DFT results

Formula, Space group, Method, Remark, Total magnetic moment per formula unit [μB]
InNiF4, Pbcn, PBE+U, -, 0.00
VHfNbS₆, #146, TASK, another spin order may be lower, 2.00
LiFeF₃, #11, r2SCAN+U, -, 0.00
Cu₂GaTe₂I, #119, r2SCAN+rVV10, -, 0.00